DFT results

Task: estimate the r2SCAN shifted to the HSE06 gap result for tetragonal LuCmV$_2$O$_8$ (I$\bar{4}$m2, No. 119).
Answer: direct absorption onset at α = 1 μm⁻¹ 4.27 eV, calculated absorption onset relative to the band gap 0.30 eV, direct absorption onset at α = 10 μm⁻¹ 4.74 eV, optical absorption coefficient for vertical transitions at a wavelength of 589 nm 0.00 per μm and ideal PCE at 0.5 μm absorber thickness (direct transitions only) 0.0 %

Q: What does r2SCAN+rVV10 shifted to the HSE06 gap give for triclinic C$_{20}$H$_{16}$CoN$_6$O$_{10}$ (P$\bar{1}$, No. 2)?
A: The direct absorption onset at α = 1 μm⁻¹ is 4.09 eV, the calculated absorption onset relative to the band gap is 0.20 eV, the direct absorption onset at α = 10 μm⁻¹ is 5.32 eV, the optical absorption coefficient for vertical transitions at a wavelength of 589 nm is 0.00 per μm and the ideal PCE at 0.5 μm absorber thickness (direct transitions only) is 0.0 %.

Task: estimate the r2SCAN shifted to the HSE06 gap result for monoclinic Ge2 N2 O1 (Cc, No. 9).
Answer: direct absorption onset at α = 1 μm⁻¹ 4.75 eV, calculated absorption onset relative to the band gap 0.50 eV, direct absorption onset at α = 10 μm⁻¹ 5.57 eV, optical absorption coefficient for vertical transitions at a wavelength of 589 nm 0.00 per μm and ideal PCE at 0.5 μm absorber thickness (direct transitions only) 0.0 %

Q: What does r2SCAN+rVV10 shifted to the HSE06 gap give for triclinic C$_9$H$_{11}$BO$_4$ (P$\bar{1}$, No. 2)?
A: The direct absorption onset at α = 1 μm⁻¹ is 4.69 eV, the calculated absorption onset relative to the band gap is 0.01 eV, the direct absorption onset at α = 10 μm⁻¹ is 4.72 eV, the optical absorption coefficient for vertical transitions at a wavelength of 589 nm is 0.00 per μm and the ideal PCE at 0.5 μm absorber thickness (direct transitions only) is 0.0 %.

Task: estimate the r2SCAN+U shifted to the HSE06 gap result for monoclinic iron(III) hydrogen pyrophosphate (FeHP$_2$O$_7$) (P2$_1$/c, No. 14).
Answer: direct absorption onset at α = 1 μm⁻¹ 4.07 eV, calculated absorption onset relative to the band gap 0.00 eV, direct absorption onset at α = 10 μm⁻¹ 4.32 eV, optical absorption coefficient for vertical transitions at a wavelength of 589 nm 0.00 per μm and ideal PCE at 0.5 μm absorber thickness (direct transitions only) 0.0 %

Q: What does r2SCAN+U+rVV10 shifted to the HSE06 gap give for CaMn3Br8 (R-3m)?
A: The direct absorption onset at α = 1 μm⁻¹ is 5.15 eV, the calculated absorption onset relative to the band gap is 0.75 eV, the direct absorption onset at α = 10 μm⁻¹ is 5.61 eV, the optical absorption coefficient for vertical transitions at a wavelength of 589 nm is 0.00 per μm and the ideal PCE at 0.5 μm absorber thickness (direct transitions only) is 0.0 %.

Q: What does r2SCAN+rVV10 shifted to the HSE06 gap give for trigonal magnesium nitrate (Mg(NO$_3$)$_2$) (P$\bar{3}$m1, No. 164)?
A: The direct absorption onset at α = 1 μm⁻¹ is 5.31 eV, the calculated absorption onset relative to the band gap is 1.41 eV, the direct absorption onset at α = 10 μm⁻¹ is 6.23 eV, the optical absorption coefficient for vertical transitions at a wavelength of 589 nm is 0.00 per μm and the ideal PCE at 0.5 μm absorber thickness (direct transitions only) is 0.0 %.

Task: estimate the r2SCAN+rVV10 shifted to the HSE06 gap result for triclinic C$_{28}$H$_{32}$N$_2$O$_4$S$_4$ (P$\bar{1}$, No. 2).
Answer: direct absorption onset at α = 1 μm⁻¹ 4.60 eV, calculated absorption onset relative to the band gap 0.08 eV, direct absorption onset at α = 10 μm⁻¹ 5.07 eV, optical absorption coefficient for vertical transitions at a wavelength of 589 nm 0.00 per μm and ideal PCE at 0.5 μm absorber thickness (direct transitions only) 0.0 %

Q: What does r2SCAN+U shifted to the HSE06 gap give for monoclinic Mn1 O12 P3 Sr1 Ti1 (Cc, No. 9)?
A: The direct absorption onset at α = 1 μm⁻¹ is 2.91 eV, the calculated absorption onset relative to the band gap is 0.14 eV, the direct absorption onset at α = 10 μm⁻¹ is 3.36 eV, the optical absorption coefficient for vertical transitions at a wavelength of 589 nm is 0.00 per μm and the ideal PCE at 0.5 μm absorber thickness (direct transitions only) is 5.4 %.

Task: estimate the r2SCAN+rVV10 shifted to the HSE06 gap result for triclinic C$_6$H$_{34}$B$_{20}$N$_2$O$_2$ (P$\bar{1}$, No. 2).
Answer: direct absorption onset at α = 1 μm⁻¹ 4.07 eV, calculated absorption onset relative to the band gap 0.17 eV, direct absorption onset at α = 10 μm⁻¹ 4.35 eV, optical absorption coefficient for vertical transitions at a wavelength of 589 nm 0.00 per μm and ideal PCE at 0.5 μm absorber thickness (direct transitions only) 0.0 %

Task: estimate the r2SCAN shifted to the HSE06 gap result for rhombohedral lanthanum scandate (LaScO$_3$) (R$\bar{3}$c, No. 167).
Answer: direct absorption onset at α = 1 μm⁻¹ 6.04 eV, calculated absorption onset relative to the band gap 0.23 eV, direct absorption onset at α = 10 μm⁻¹ 6.20 eV, optical absorption coefficient for vertical transitions at a wavelength of 589 nm 0.00 per μm and ideal PCE at 0.5 μm absorber thickness (direct transitions only) 0.0 %

Q: What does r2SCAN+rVV10 shifted to the HSE06 gap give for monoclinic Cl3 Ge1 Na1 (P2$_1$/c, No. 14)?
A: The direct absorption onset at α = 1 μm⁻¹ is 4.40 eV, the calculated absorption onset relative to the band gap is 0.10 eV, the direct absorption onset at α = 10 μm⁻¹ is 4.42 eV, the optical absorption coefficient for vertical transitions at a wavelength of 589 nm is 0.00 per μm and the ideal PCE at 0.5 μm absorber thickness (direct transitions only) is 0.0 %.